Simulation summary

| Crystal | Symmetry | Functional | Energy above hull [meV/atom] | Cohesive energy [eV/atom] | Density [g/cm³] | Formation energy with spin-orbit coupling [eV/atom] |
|---|---|---|---|---|---|---|
| Ca2SI2 | R-3m, rhombohedral | r²SCAN+rVV10 | 37 | 4.15 | 3.78 | -2.055 |